Simulation summary

Formula & Symmetry & Method & Result \\
\hline
TlK$_{2}$RbBr$_{6}$ & R3, #146 & r2SCAN+rVV10 & Rb 4p orbital occupancy per atom 6.0; centre of gravity of the occupied Rb 4p states with respect to the top of the valence band -8.85 eV; K 3p orbital occupancy per atom 6.0; centre of gravity of the occupied K 3p states with respect to the top of the valence band -11.60 eV; Tl 6s orbital occupancy per atom 1.1; centre of gravity of the occupied Tl 6s states with respect to the top of the valence band -5.04 eV \\
Mg$_{3}$Cr$_{4}$P$_{6}$O$_{24}$ & P$\bar{1}$, #2 & r2SCAN+U & Cr 3d orbital occupancy per atom 4.0; centre of gravity of the occupied Cr 3d states with respect to the top of the valence band -2.52 eV; P 3p orbital occupancy per atom 1.0; centre of gravity of the occupied P 3p states with respect to the top of the valence band -6.01 eV; O 2p orbital occupancy per atom 5.1; centre of gravity of the occupied O 2p states with respect to the top of the valence band -3.80 eV \\
Sn$_{2}$PtPdHf$_{2}$ & Pm, #6 & r2SCAN & Sn 5s orbital occupancy per atom 1.3; centre of gravity of the occupied Sn 5s states with respect to the top of the valence band -7.83 eV; Sn 5p orbital occupancy per atom 3.1; centre of gravity of the occupied Sn 5p states with respect to the top of the valence band -2.84 eV \\
CsLiCd2Br6 & C2/c & r2SCAN+rVV10 & Cs 5p orbital occupancy per atom 6.0; centre of gravity of the occupied Cs 5p states with respect to the top of the valence band -6.34 eV; Cd 4d orbital occupancy per atom 10; centre of gravity of the occupied Cd 4d states with respect to the top of the valence band -7.05 eV; Br 4p orbital occupancy per atom 5.7; centre of gravity of the occupied Br 4p states with respect to the top of the valence band -1.23 eV \\
InCu$_{2}$La & Fm$\bar{3}$m, #225 & r2SCAN & La 5d orbital occupancy per atom 2.7; band center ε_5d − E$_{F}$ of occupied La states -2.13 eV; La 4f orbital occupancy per atom 0.2; band center ε_4f − E$_{F}$ of occupied La states -1.83 eV; Cu 3d orbital occupancy per atom 9.7; band center ε_3d − E$_{F}$ of occupied Cu states -2.75 eV \\
Co$_{2}$Zr$_{3}$ & Immm, #71 & r2SCAN & Zr 4d orbital occupancy per atom 3.1; band center ε_4d − E$_{F}$ of occupied Zr states -1.98 eV; Co 3d orbital occupancy per atom 7.9; band center ε_3d − E$_{F}$ of occupied Co states -1.95 eV \\
Ba$_{4}$NaGe$_{3}$S$_{10}$Cl & P6$_{3}$, #173 & r2SCAN+rVV10 & Ba 5p orbital occupancy per atom 6.0; centre of gravity of the occupied Ba 5p states with respect to the top of the valence band -11.88 eV; Ge 4s orbital occupancy per atom 1.2; centre of gravity of the occupied Ge 4s states with respect to the top of the valence band -10.24 eV; Ge 4p orbital occupancy per atom 2.2; S 3p orbital occupancy per atom 4.9 \\
ZnAu$_{4}$Mn & C2/m, #12 & r2SCAN & Mn 3d orbital occupancy per atom 5.5; band center ε_3d − E$_{F}$ of occupied Mn states -3.35 eV; Au 5d orbital occupancy per atom 9.8; band center ε_5d − E$_{F}$ of occupied Au states -4.70 eV; Zn 3d orbital occupancy per atom 10; band center ε_3d − E$_{F}$ of occupied Zn states -7.65 eV \\
PbSc2Te4 & Cmcm & r2SCAN+rVV10 & Pb 6s orbital occupancy per atom 2.0; centre of gravity of the occupied Pb 6s states with respect to the top of the valence band -7.90 eV; Pb 6p orbital occupancy per atom 1.7; Sc 3d orbital occupancy per atom 1.7; centre of gravity of the occupied Sc 3d states with respect to the top of the valence band -2.45 eV; Te 5s orbital occupancy per atom 1.8 \\
Sc$_{4}$Sb$_{2}$AsSe & P2/m, #10 & r2SCAN & Sc 3d orbital occupancy per atom 1.8; band center ε_3d − E$_{F}$ of occupied Sc states -2.87 eV; Sb 5s orbital occupancy per atom 1.6; band center ε_5s − E$_{F}$ of occupied Sb states -9.78 eV; Sb 5p orbital occupancy per atom 4.0; band center ε_5p − E$_{F}$ of occupied Sb states -2.86 eV \\
InZnLaS$_{3}$ & Pnma, #62 & r2SCAN & La 5d orbital occupancy per atom 1.7; La 4f orbital occupancy per atom 0.2; centre of gravity of the occupied La 4f states with respect to the top of the valence band -2.03 eV; Zn 3d orbital occupancy per atom 10; centre of gravity of the occupied Zn 3d states with respect to the top of the valence band -7.09 eV; In 5s orbital occupancy per atom 1.9 \\
NpLiRbS$_{3}$ & Cmcm, #63 & r2SCAN+rVV10 & Rb 4p orbital occupancy per atom 6.0; centre of gravity of the occupied Rb 4p states with respect to the top of the valence band -10.19 eV; Np 6d orbital occupancy per atom 2.4; Np 5f orbital occupancy per atom 3.9; centre of gravity of the occupied Np 5f states with respect to the top of the valence band -0.69 eV; S 3p orbital occupancy per atom 4.7 \\
NdGaO3 & Pnma & r2SCAN & O 2p orbital occupancy per atom 4.9; centre of gravity of the occupied O 2p states with respect to the top of the valence band -1.71 eV \\
SnVNb$_{2}$ & P4$_{2}$/mmc, #131 & r2SCAN & Nb 4d orbital occupancy per atom 4.4; band center ε_4d − E$_{F}$ of occupied Nb states -1.95 eV; V 3d orbital occupancy per atom 3.9; band center ε_3d − E$_{F}$ of occupied V states -1.29 eV; Sn 5s orbital occupancy per atom 1.2; band center ε_5s − E$_{F}$ of occupied Sn states -8.43 eV \\
VGa$_{2}$I$_{8}$ & C2/m, #12 & r2SCAN+U+rVV10 & Ga 4s orbital occupancy per atom 1.1; centre of gravity of the occupied Ga 4s states with respect to the top of the valence band -7.30 eV; Ga 4p orbital occupancy per atom 1.8; V 3d orbital occupancy per atom 3.7; centre of gravity of the occupied V 3d states with respect to the top of the valence band -0.81 eV; I 5p orbital occupancy per atom 5.2 \\
nickel antimonate & P321, #150 & r2SCAN+U & Ni 3d orbital occupancy per atom 8.2; centre of gravity of the occupied Ni 3d states with respect to the top of the valence band -2.22 eV; Sb 5s orbital occupancy per atom 0.7; centre of gravity of the occupied Sb 5s states with respect to the top of the valence band -8.91 eV; Sb 5p orbital occupancy per atom 1.1; centre of gravity of the occupied Sb 5p states with respect to the top of the valence band -5.53 eV \\
BaNiUS3 & Cmcm & r2SCAN & Ba 5p orbital occupancy per atom 6.0; centre of gravity of the occupied Ba 5p states with respect to the top of the valence band -13.90 eV; Ni 3d orbital occupancy per atom 8.9; centre of gravity of the occupied Ni 3d states with respect to the top of the valence band -1.53 eV; U 6d orbital occupancy per atom 2.6; U 5f orbital occupancy per atom 3.0 \\
Pt$_{2}$MgSr$_{8}$ & C2/m, #12 & r2SCAN & Pt 5d orbital occupancy per atom 9.6; band center ε_5d − E$_{F}$ of occupied Pt states -2.89 eV \\
Cu$_{2}$Co$_{15}$Y$_{2}$ & R$\bar{3}$m, #166 & r2SCAN & Y 4d orbital occupancy per atom 2.3; band center ε_4d − E$_{F}$ of occupied Y states -2.80 eV; Co 3d orbital occupancy per atom 7.8; band center ε_3d − E$_{F}$ of occupied Co states -2.88 eV; Cu 3d orbital occupancy per atom 9.7; band center ε_3d − E$_{F}$ of occupied Cu states -3.34 eV \\
MnCo$_{2}$O$_{6}$ & P$\bar{1}$, #2 & r2SCAN+U+rVV10 & Co 3d orbital occupancy per atom 6.9; centre of gravity of the occupied Co 3d states with respect to the top of the valence band -3.52 eV; Mn 3d orbital occupancy per atom 4.8; centre of gravity of the occupied Mn 3d states with respect to the top of the valence band -3.72 eV; O 2p orbital occupancy per atom 4.8; centre of gravity of the occupied O 2p states with respect to the top of the valence band -2.92 eV \\
Hf2PtN & Cmcm & r2SCAN & Hf 5d orbital occupancy per atom 2.7; band center ε_5d − E$_{F}$ of occupied Hf states -3.17 eV; Pt 5d orbital occupancy per atom 8.9; band center ε_5d − E$_{F}$ of occupied Pt states -3.63 eV; N 2p orbital occupancy per atom 4.1; band center ε_2p − E$_{F}$ of occupied N states -5.39 eV \\
Cu$_{3}$PtCa$_{4}$ & Pmm2, #25 & r2SCAN & Pt 5d orbital occupancy per atom 9.5; band center ε_5d − E$_{F}$ of occupied Pt states -3.10 eV; Cu 3d orbital occupancy per atom 9.9; band center ε_3d − E$_{F}$ of occupied Cu states -2.99 eV \\
Ga$_{3}$Mg & I4/mmm, #139 & r2SCAN & Ga 4s orbital occupancy per atom 1.3; band center ε_4s − E$_{F}$ of occupied Ga states -5.62 eV; Ga 4p orbital occupancy per atom 2.2; band center ε_4p − E$_{F}$ of occupied Ga states -3.92 eV \\
ZnY$_{3}$Te$_{2}$ & Immm, #71 & r2SCAN+rVV10 & Y 4d orbital occupancy per atom 2.3; band center ε_4d − E$_{F}$ of occupied Y states -2.10 eV; Zn 3d orbital occupancy per atom 9.9; band center ε_3d − E$_{F}$ of occupied Zn states -6.93 eV; Te 5s orbital occupancy per atom 1.6; band center ε_5s − E$_{F}$ of occupied Te states -12.20 eV \\